compound, symmetry, method, unit cell volume (16 atoms) [Å³]
Ba3SrN2FBr, Pm, DFT (r2SCAN), 397.9